crystal, functional, spin moment of Co [μB]
cubic CoSe2, PBE+D3, 0.68